| compound | symmetry | method | remark | result |
|---|---|---|---|---|
| FeAlB | I41/amd | r2SCAN | not an altermagnet | transport spin polarization for the optimal current direction 0.00 %; largest altermagnetic band splitting 0.00 eV; average altermagnetic spin splitting 0.000 eV |
| Rb₆Co₂O₇ (rubidium cobalt oxide) | P2₁/c | r2SCAN | - | transport spin polarization for the optimal current direction 0.00 %; largest altermagnetic band splitting 0.00 eV; average altermagnetic spin splitting 0.000 eV; energy gain of the most stable altermagnetic configuration over the lowest non-altermagnetic one -171.5 meV per magnetic atom |